First-principles data

With r2SCAN+rVV10, we obtain for Ca$_4$Tl$_3$F$_2$ (I4/mmm) a transport spin polarisation P$_t$ (negative for minority spin) of 0.0 %, a √⟨v_F²⟩ of 6.38 10⁵ m/s, a ρ × λ of 18.6 10⁻¹⁶ Ω m², a best-axis resistivity scaling figure of merit ρ$_0$ × λ of 12.4 10⁻¹⁶ Ω m² and an ω$_p$ (maximum over directions) of 5.91 eV.
Calculations on NaFe$_2$Al$_3$O$_9$ (P-3) with r2SCAN yield a largest atomic magnetic moment of 3.79 μ_B, a spontaneous magnetization of 0.00 T and an energy of the lowest non-ferromagnetic order relative to the ferromagnetic state of -97 meV per magnetic atom.